{"formula": "RbTlClF", "sg": "P3m1", "xc": "r²SCAN+rVV10", "V/N [Å³ per atom]": 26.4}
{"formula": "CH7ClCuN2O6", "sg": "Pnma", "xc": "r²SCAN+U+rVV10", "avg. Bader charge (Cu) [e]": 1.18, "avg. Bader charge (C) [e]": 1.69, "avg. Bader charge (O) [e]": -1.11, "avg. Bader charge (N) [e]": -1.15, "avg. Bader charge (H) [e]": 0.40, "avg. Bader charge (Cl) [e]": 3.31}
{"formula": "Mg2Ni12P7", "sg": "No. 147", "xc": "r2SCAN", "nearest-neighbour Ni–P distance [Å]": 2.19, "nearest-neighbour Mg–P distance [Å]": 2.77}
{"formula": "Zn3S2Se", "sg": "R3m", "xc": "r2SCAN", "lowest zone-center optical phonon frequency (negative if imaginary) [cm^-1]": 37.54, "average lattice thermal conductivity at 300 K [W/mK]": 15.49, "lattice thermal conductivity κ⊥ (normal to c) at 300 K [W/mK]": 17.34, "c-axis lattice thermal conductivity at 300 K [W/mK]": 11.78, "mean κ_lat of the monoisotopic crystal at T = 300 K [W/mK]": 16.13}